Calculated properties

Ni3AuSn2Sb (Cm) ((001)-plane biaxial strain: +2%) was studied in PBEsol+DMFT, where its Sommerfeld coefficient γ equals 9.828 mJ/(mol K²).

Within PBEsol+DMFT, Ni3Zn (Pm-3m) (on the lattice of Ni3Al) is found to have a Sommerfeld coefficient γ of 34.988 mJ/(mol K²).

Within PBEsol+DMFT, VIr2Zn (P4/mmm) (-1% biaxial strain in the (001) plane) is found to have a Sommerfeld coefficient γ of 9.040 mJ/(mol K²).

Co8Pt (I4/mmm) (ε_[110] = +0.5%, uniaxial) was studied in PBEsol+DMFT, where its Sommerfeld coefficient γ equals 113.76 mJ/(mol K²).

Within PBEsol+DMFT, tetragonal SrCuO2 is found to have a Sommerfeld coefficient γ of 2.716 mJ/(mol K²).

V2CGe (P63/mmc) was studied in PBEsol+DMFT, where its Sommerfeld coefficient γ equals 8.096 mJ/(mol K²). In the lab, it shows a Sommerfeld coefficient of 19 mJ/(mol K²) (MAX phase, low-temperature heat capacity).

Within PBEsol+DMFT, ordered Mo0.25W0.75C (Cm) is found to have a Sommerfeld coefficient γ of 2.170 mJ/(mol K²).

Within PBEsol+DMFT, C49 TiSi2 (Cmcm) (ε_[001] = +3%, uniaxial) is found to have a Sommerfeld coefficient γ of 2.097 mJ/(mol K²). Measurements on unstrained TiSi2 (face-centred orthorhombic, Fddd) find a Sommerfeld coefficient of 3.36 mJ/(mol K²) (single crystal, low-temperature heat capacity).

Within PBEsol+DMFT, MoAlGe (P3212) is found to have a Sommerfeld coefficient γ of 5.607 mJ/(mol K²).

NbWZr2S8 (P3m1) (at 1.5 GPa) was studied in PBEsol+DMFT, where its Sommerfeld coefficient γ equals 7.79 mJ/(mol K²).

LuMgTi4Co6 (I4/mmm) was studied in PBEsol+DMFT, where its Sommerfeld coefficient γ equals 43.82 mJ/(mol K²).

W2Au10Zn3Pd (Amm2) ((001)-plane biaxial strain: -1.5%) was studied in PBEsol+DMFT, where its Sommerfeld coefficient γ equals 16.48 mJ/(mol K²).

Within PBEsol+DMFT, PtV2S4Se2 (C2/m) is found to have a Sommerfeld coefficient γ of 6.399 mJ/(mol K²).

ScNi2Al (Fm-3m) was studied in PBEsol+DMFT, where its Sommerfeld coefficient γ equals 6.396 mJ/(mol K²).

Hf3Co (P4/mmm) was studied in PBEsol+DMFT, where its Sommerfeld coefficient γ equals 13.160 mJ/(mol K²).

Within PBEsol+DMFT, WTiSiGe3 (C2) is found to have a Sommerfeld coefficient γ of 5.304 mJ/(mol K²).